Compound; Space group; Functional; Remark; Result
LiAg2; Fd-3m; SevenNet-0 (machine-learned potential); -; unit cell volume (24 atoms) 487.5 Å³
PrPdSi; P2_1/c; DFT (r2SCAN); -; unit cell volume (24 atoms) 505.9 Å³
wurtzite InN; P6_3mc; r2SCANh; -; unit cell volume (Z = 2) 61.76 Å³
HfZr2Ni2Pd2As4; Pm; DFT (r2SCAN); -; "unit cell volume (Z = 1) 187.7 Å³; volume per atom 17.06 Å³"
vacancy-ordered double perovskite Cs2PtBr6; -; PET-OMAD-S (machine-learned potential); -; unit cell volume (Z = 4) 1197 Å³
Mg2ZrTiN4; P2/m; DFT (r2SCAN); -; unit cell volume (8 atoms) 85.06 Å³
Ta11IrSi24; C2; DFT (r2SCAN); -; "unit cell volume 1028 Å³; number of atoms in the cell 72"
cubic Laves phase TaCo2; -; r2SCAN+rVV10; -; unit cell volume (Z = 8) 305.3 Å³
Cs3AgS2; R-3c; r2SCAN+rVV10; -; unit cell volume (hexagonal axes, Z = 6) 1424 Å³
ZrCrCu6; Pmm2; MACE-MPA-0 (machine-learned potential); -; "unit cell volume 109.8 Å³; number of atoms in the cell 8"
Zr2Rh2SbAs; P-4m2; hybrid DFT (HSE06); -; "unit cell volume 116.8 Å³; number of formula units Z 1"
rocksalt ScN; -; hybrid DFT (HSE06); -; "unit cell volume 90.98 Å³; number of atoms in the cell 8; volume per atom 11.37 Å³"
Pb5HgSeTe5; P3m1; hybrid DFT (HSE06); -; "unit cell volume 397.3 Å³; number of atoms in the cell 12"
TaSe2; R-3m; rev-vdW-DF2; -; unit cell volume (hexagonal axes, Z = 3) 200.2 Å³
Co2ZrSi; Fm-3m; DFT (r2SCAN); -; "unit cell volume (16 atoms) 211.7 Å³; volume per atom 13.23 Å³"
Sn6Ge3Si; R3m; DFT (PBE); -; "unit cell volume (hexagonal axes) 932.0 Å³; number of formula units Z 3"
Ti2HfNbRu4; P4/mmm; DFT (PBEsol); -; unit cell volume (8 atoms) 120.7 Å³
FeMo; Pm-3m; DFT (r2SCAN); -; "unit cell volume 27.48 Å³; number of atoms in the cell 2"
Co4Nb3V; I4/mmm; DFT (PBEsol); -; "unit cell volume 208.7 Å³; number of formula units Z 2"
PuSn3; Pm-3m; DFT-LDA; not the ground state; "unit cell volume (4 atoms) 93.92 Å³; volume per atom 23.48 Å³"
Zr4NbTe4; I4/m; DFT (r2SCAN); -; unit cell volume (18 atoms) 448.4 Å³
fcc Ca; Fm-3m; DFT (PBE); -; "unit cell volume 168.3 Å³; number of atoms in the cell 4"
CdZnSSe; P6_3mc; DFT (PBEsol); -; unit cell volume (8 atoms) 188.7 Å³
K3Rh9In3Sn8; P-6m2; r2SCAN+rVV10; -; unit cell volume (Z = 1) 548.6 Å³